Calculated properties

compound; symmetry; functional; unit cell volume [Å³]; number of atoms in the cell
hexagonal VNb₂Na₃Te₆; No. 193; r2SCAN+rVV10; 608.6; 24